DFT results

formula; symmetry; theory; result; measured
TiCoBi; F-43m; DFT-r2SCAN; "frequency of the lowest Γ-point optical mode (negative values denote imaginary frequencies) 205.1 cm⁻¹; directionally averaged linear coefficient of thermal expansion (CTE) at 300 K 8.846 ×10⁻⁶ K⁻¹; mean Gruneisen parameter ⟨γ⟩ (300 K) 1.688; Cp at 300 K 70.53 J/(mol K); standard entropy at 298.15 K 94.20 J/(mol K)"; -
WMn2; P6_3/mmc, #194; DFT-r2SCAN; "energy above hull (E_hull) 104 meV atom⁻¹; E_coh per atom 4.70 eV/atom; density of states at the Fermi level 0.68 per eV per atom; unrenormalized Sommerfeld coefficient γ0 4.80 mJ/(mol K²); density ρ 12.35 g/cc; heat of formation with spin-orbit effects included 0.110 eV/atom"; -
Mo2BC (molybdenum boron carbide); Cmcm, #63; r²SCAN with the coupling to phonons; linear specific heat coefficient at the r2SCAN level 6.67 mJ/(mol K²); Sommerfeld coefficient = 8.48 mJ/(mol K²) (complex orthorhombic, nominal composition)
CrB4 (chromium tetraboride); Pnnm, #58; DFT-r2SCAN; "Cv(50 K) 0.5 J/(mol K); Cv(100 K) 8.5 J/(mol K); Cv(200 K) 40.5 J/(mol K); Cv(298 K) 68.5 J/(mol K); Cv(600 K) 105.0 J/(mol K); Cv(1000 K) 117.0 J/(mol K)"; -
MgMnInO4; P4_122, #91; r²SCAN+U; "vibrational entropy S_vib at T = 50 K 5.6 J/(mol K); vibrational entropy S_vib at T = 100 K 25.2 J/(mol K); vibrational entropy S_vib at T = 200 K 76.3 J/(mol K); vibrational entropy S_vib at T = 298 K 124.6 J/(mol K); vibrational entropy S_vib at T = 600 K 230.3 J/(mol K); vibrational entropy S_vib at T = 1000 K 315.7 J/(mol K)"; -
Sc4Ga3Ge; Pmm2, #25; DFT-r2SCAN; "energy above hull (E_hull) 3 meV atom⁻¹; E_coh per atom 4.32 eV/atom; density of states at the Fermi level 0.71 per eV per atom; unrenormalized Sommerfeld coefficient γ0 13.44 mJ/(mol K²); density ρ 4.87 g/cc"; -
Sr2MgPd3Ge4; P-4m2, #115; DFT-r2SCAN; "energy above hull (E_hull) 55 meV atom⁻¹; E_coh per atom 3.95 eV/atom; density of states at the Fermi level 0.48 per eV per atom; unrenormalized Sommerfeld coefficient γ0 11.2 mJ/(mol K²); density ρ 6.58 g/cc"; -
La2PdAl; P4/mmm, #123; DFT-r2SCAN; "energy above hull (E_hull) 99 meV atom⁻¹; E_coh per atom 4.44 eV/atom; density of states at the Fermi level 0.49 per eV per atom; unrenormalized Sommerfeld coefficient γ0 4.64 mJ/(mol K²); density ρ 6.51 g/cc"; -